First-principles data

Compound, Space group, Method, Optical reflectivity R at 450 nm [%], Optical reflectivity R at 550 nm [%], Optical reflectivity R at 633 nm [%], Optical reflectivity R at 650 nm [%]
Ti-V-Mn compound TiVMn2, P4/mmm, DFT-r2SCAN, 47, 48, 51, 51